Ag3TiTe4 in Cmmm | Meep, on r2SCAN+rVV10 | extinction ratio of the wire-grid polarizer at 365 nm: 23.7 dB | transmittance of the wire-grid polarizer at 365 nm: 66 %